DFT results

| formula | symmetry | method | net moment with spins free to turn [μB per formula unit] |
|---|---|---|---|
| CsSrFe3O6 | P21 | r²SCAN+U, by a search for non-collinear orders | 0.00 |
| Cu3O4Tc | P-43m, no. 215 | r²SCAN+U, by a search for non-collinear orders | 0.00 |
| Mn2As (dimanganese arsenide) | P4/nmm, no. 129 | r²SCAN, by a search for non-collinear orders | 0.00 |